Simulation summary

| compound | space group | functional | conventional cell volume (Z = 4) [Å³] |
|---|---|---|---|
| cubic IrPdMg2 | Fm-3m | DFT-LDA | 231.1 |